Calculated properties

r²SCAN gives the Zr-Rh-Cd compound Zr4RhCd (space group P4/mmm) an interband ε2 (3 eV) of 13 and an interband ε2 (5 eV) of 10. r2SCAN+rVV10 predicts that Ba2OClF (space group P3m1) has a mean electron effective mass of 0.46 m_e. r²SCAN gives the (10-11) facet of potassium strontium niobium chloride (K2SrNb6Cl18) (space group R-3) (terminated by half a plane of Sr over Cl) a tensile surface stress averaged over directions of -0.2 N/m. r2SCAN+rVV10 shifted to the HSE06 gap gives C18H12O14Y2 (space group P-1) a refractive index at 589 nm (at 28° from b) of 1.67, a refractive index at 589 nm (at 25° from a) of 1.72 and a refractive index at 589 nm (at 42° from c) of 1.90. r2SCAN+rVV10 predicts that InTa4Te6Se2 (space group Imm2) has an other spins edge below the valence band top of 0.26 eV and an other spins edge above the conduction band bottom of 0.01 eV. r²SCAN predicts that the Cr-Fe compound Cr3Fe (space group Cmmm) has a colour CIELAB (L*) of 77, a colour CIELAB (a*) of 1, a colour CIELAB (b*) of 1 and a colour CIELAB (C*) of 1. r2SCAN+rVV10 predicts that a film of hexagonal tungsten mononitride (10-12) on tetragonal CdZnTe2(001) [zincblende (100)], fit 3 (remark: this method failed a lab check: work of separation) has a work of separation of 1.77 J/m². r2SCAN+U+rVV10 predicts that Co9ReO4(OH)17 (space group P3m1) (remark: the magnetic order is undecided) has a net magnetic moment of 0.19 μB/atom. r²SCAN predicts that LaTiNbO6 (space group P-31c) has a bulk modulus of 148 GPa. r2SCAN+rVV10 gives Ba2CuSi (space group R3m) a layer thickness between outermost nuclei of 4.17 Å, a layer strain when freed of 0.8 %, a layer spacing in the crystal of 8.79 Å and a shortest contact between layers of 5.15 Å. r2SCAN+rVV10 gives copper indium selenide (CuInSe2) (space group P2/m) a net magnetic moment of 0.00 μB/atom. WC gives the (100) facet of strontium telluride (SrTe2) (space group I4/mcm) (film thickness 13.8 Å) a surface electron affinity of 3.76 eV. HSEsol gives silver zinc gallium sulfide (AgZn2GaS4) (space group I-42m) a calculated least direct gap of 2.66 eV, a calculated band gap with spin-orbit coupling of 2.66 eV, a density of 4.51 g/cm³ and an energy above competing phases of 7 meV/atom. AM05 gives zirconium chromium aluminum carbide (ZrCrAlC) (space group P-6m2) a density of states within about 0.4 eV of the Fermi level of 0.638 states/eV per atom, a spin polarisation near the Fermi level of 22.85 % and a largest spin moment on one atom of 1.538 μB. r²SCAN predicts that Hf8C2O (space group C2/m) has a Young's modulus of 217 GPa, a Poisson ratio of 0.27, a density of 12.8 g/cm³ and a hydrostatic bulk modulus of 154 GPa. r2SCAN+rVV10 with HSE06 band edges gives Ag on Sn's site in Ag2SnTe2S (space group Cmc21) (remark: further charges may be stable) a transition level above valence band (0/-1) of 0.03 eV, a transition level below conduction band (0/-1) of 0.56 eV, a transition level above valence band (-1/-2) of 0.37 eV and a transition level below conduction band (-1/-2) of 0.22 eV.